formula & symmetry & system & theory & splitting between majority- and minority-spin conduction band minima in r²SCAN-based G0W0 [eV] & energy separation between the spin-up and spin-down valence band maxima in single-shot GW starting from r2SCAN [eV] \\
\hline
rhombohedral CuFeO₃ & #148 & start: r²SCAN & G0W0@r2SCAN & 0.68 & 0.55 \\